compound	space group	method	remark	result
Co2Al2PbSi	Imma	rev-vdW-DF2	-	volume of the conventional unit cell (24 atoms) 374.2 Å³
RuCoSi2	P21	SevenNet-l3i5 (machine-learned potential)	-	cell volume (8 atoms) 97.26 Å³; volume per atom 12.16 Å³
KSnVO4	P213	r2SCAN+rVV10	-	cell volume 504.0 Å³; number of atoms in the cell 28
NaLiZn4In2Te8	P-4	HSE06	-	unit cell volume 512.2 Å³; number of formula units Z 1
SnSc2Se4	I-4m2	PET-MAD-S 1.6 (machine-learned potential)	-	unit-cell volume 353.8 Å³; number of formula units Z 2
Pb2CdSTe2	P-3m1	PBEsol	-	conventional cell volume 171.1 Å³; number of atoms in the cell 6
GdSb2O4I	P4/mmm	r2SCAN	-	cell volume V (Z = 1) 141.1 Å³
SnSiSe4	P21/c	MACE-MPA-0 (machine-learned potential)	-	cell volume 294.9 Å³; number of formula units Z 2
Ag4ZnIn7	P-3m1	r2SCAN	-	unit cell volume 258.6 Å³; number of formula units Z 1; volume per atom 21.55 Å³
VAsO2Br	P21/m	r2SCAN+U	-	volume of the conventional unit cell 164.3 Å³; number of atoms in the cell 10; volume per atom 16.43 Å³
Ba2H3I	P-3m1	LAK	-	conventional cell volume 147.4 Å³; number of formula units Z 1
Pb4C3Ge	Amm2	PET-OMat-S (machine-learned potential)	-	cell volume V 361.7 Å³; number of atoms in the cell 16
Mo4S7Te	R3m	LDA	-	unit cell volume (hexagonal axes) 650.1 Å³; number of atoms in the cell 36
rhombohedral Sb	R-3m	PBEsol	-	unit cell volume (hexagonal axes, 6 atoms) 179.2 Å³
Li3AgI4	Pmm2	PBEsol	-	conventional cell volume 257.1 Å³; number of atoms in the cell 8
PtCu	Pm-3m	WC	-	volume of the unit cell 26.65 Å³; number of formula units Z 1; volume per atom 13.32 Å³
Ag	Fm-3m	r2SCAN	-	conventional cell volume 69.14 Å³; number of atoms in the cell 4
Ca2TiO4	I4/mmm	rigid-ion Morse (force field)	-	cell volume (Z = 2) 174.0 Å³; volume per atom 12.43 Å³
CaZn2AlSn	F222	PBEsol	doubtful: it relaxed to a cell whose proportions differ from the given one's by over 8%	volume of the conventional unit cell 408.3 Å³; number of atoms in the cell 20; volume per atom 20.41 Å³
BiPTe2S4	P1	PBEsol	-	unit cell volume (Z = 1) 218.2 Å³; volume per atom 27.28 Å³
Mn2Sb	P4/nmm	PET-OMat-S (machine-learned potential)	not the ground state	volume of the conventional unit cell 101.1 Å³; number of formula units Z 2
CuZn2AlTe4	I-4	r2SCAN+rVV10	-	volume of the conventional unit cell (Z = 2) 441.0 Å³
SrSiN2	P21/c	r2SCAN+rVV10	-	cell volume (16 atoms) 218.1 Å³
PbSn2Se3	Immm	HSE06	-	cell volume 335.2 Å³; number of atoms in the cell 12
GeTeSe4	P21/m	r2SCAN+rVV10	-	volume of the unit cell (12 atoms) 330.8 Å³
Ba2CrTaSO5	I4mm	PBEsol	not the ground state	volume of the unit cell 287.2 Å³; number of formula units Z 2
Ca2PdPtH8	C2/m	SCAN+rVV10	-	cell volume V 253.1 Å³; number of atoms in the cell 24; volume per atom 10.54 Å³
ordered In0.5Ga0.5Sb0.75As0.25	Pmm2	PET-MAD-S 1.6 (machine-learned potential)	-	unit-cell volume (8 atoms) 241.7 Å³
Cs2Zn3N2Se	P6/mmm	LDA	-	unit-cell volume (8 atoms) 218.7 Å³
Y3CuPd3Ga4	Imm2	PET-MAD-S 1.6 (machine-learned potential)	-	unit cell volume 409.8 Å³; number of formula units Z 2; volume per atom 18.63 Å³
HfTaB2	P4/mmm	rev-vdW-DF2	-	conventional cell volume (Z = 1) 51.42 Å³
Mn3S3·2H2O	C2	r2SCAN+rVV10	-	cell volume (Z = 2) 305.8 Å³